## Ta4Ni2C (space group Fd-3m), (211) surface, no spin
r²SCAN results
surface energy: 3.1 J m⁻²

## YGaO2 (space group P3m1)
r²SCAN results
crystallographic density Dx: 5.54 g/cc
energy above the convex hull of competing phases: 89 meV per atom
cohesion energy: 5.95 eV per atom
density of states at the Fermi level: 0.07 per eV per atom

## KCrO3Cl (potassium trioxochlorochromate) (space group #14), p-type carriers
r2SCAN + SOC results
remark: The holes are so heavy that they may hop rather than move in bands, which the calculation assumes
maximum power factor per unit relaxation time (PF/τ) at 300 K: 9.4 ×10¹⁰ W/(m K² s)
maximum power factor per unit relaxation time (PF/τ) at 600 K: 7.8 ×10¹⁰ W/(m K² s)
maximum power factor per unit relaxation time (PF/τ) at 900 K: 6.8 ×10¹⁰ W/(m K² s)

## Gd6BCl12 (space group #148)
r2SCAN+rVV10 results
magnitude of CQ(B): 0.023 MHz
highest ν_NQR(B): 0.011 MHz

## PtCuGa2 (space group #119)
PBEsol results
DOS near EF (about ±0.2 eV): 0.246 states/eV per atom
mean magnitude of the group velocity on the Fermi surface: 7.809 10⁵ m/s
Hill shear modulus: 33.82 GPa
Young's modulus E in the Hill approximation: 94.69 GPa
stiffness matrix element C11: 221.1 GPa
stiffness matrix element C12: 140.4 GPa

## CoAlAm3S7 (space group #173)
r²SCAN results
Co spin moment magnitude (with SOC): 0.57 Bohr magnetons
Am spin moment magnitude (with SOC): 5.79 Bohr magnetons
net μ_spin (SOC): 18.53 μB per formula unit

## BiInAl2S6 (space group #15), p-type carriers
HSE06 + SOC results
thermopower S with 1e+18 carriers/cm³ at 300 K: 510 μV/K
thermopower S with 1e+19 carriers/cm³ at 300 K: 314 μV/K
thermopower S with 1e+20 carriers/cm³ at 300 K: 137 μV/K
thermopower S with 1e+21 carriers/cm³ at 300 K: 31 μV/K

## a-HfSiO4 with a Hf3Al metal gate
r²SCAN results
remark: a learned potential made the glass
vacuum work function of the electrode cleaved from the insulator: 3.48 eV
rigid work of separation: 2.48 J m⁻²